Simulation summary

| Compound | Symmetry | Theory | Result |
|---|---|---|---|
| Rb₃PBr₆ | #225 | PBE | cell volume 1585 Å³; number of formula units Z 4; volume per atom 39.63 Å³ |
| Ag₂AlBS₄ | #5 | HSE06 | unit cell volume (Z = 2) 298.4 Å³; volume per atom 18.65 Å³ |
| BaSrAg₂H₆ | #15 | r²SCAN | volume of the conventional unit cell 619.2 Å³; number of atoms in the cell 40 |
| OsCl₄ (osmium tetrachloride) | #65 | rev-vdW-DF2 | cell volume V (Z = 2) 231.6 Å³ |